monoclinic iron monogermanide / r2SCAN / nearest-neighbour bond length d(Fe–Ge): 2.45 Å / d_NN(Fe–Fe): 2.47 Å
kyanite (Al2SiO5), under biaxial strain of -3.6% in the (100) plane / HSEsol / calculated VBM–CBM gap: 8.0 eV; vs measured: unstrained Al2SiO5 (kyanite, P-1): band gap 9.4 eV (300 K, normal-incidence specular reflectance)
Si2Se (Cmcm), electrons in the conduction band / HSE06+SOC / maximum PF/τ at 600 K with a Seebeck coefficient of at least 100 μV/K in magnitude: 15 ×10¹⁰ W/(m K² s) / maximum PF/τ at 900 K with a Seebeck coefficient of at least 100 μV/K in magnitude: 24 ×10¹⁰ W/(m K² s)
BaPdO3 (barium palladium oxide) (P63mc), uniaxial strain ε = +1.2% along [11-20] / PBEsol / ΔE vs. the undeformed cell: 0.654 meV per atom / uniaxial stress (+ tensile, − compressive): 1.167 GPa